Simulation summary

We ran r2SCAN on La2Cu3Al5 in Ibam and found that its electronic density of states at the Fermi level N(E_F) is 0.44 per eV per atom.
When Sr6RhAg in P-31c is calculated with r2SCAN, the electronic density of states at the Fermi level N(E_F) is 0.71 per eV per atom.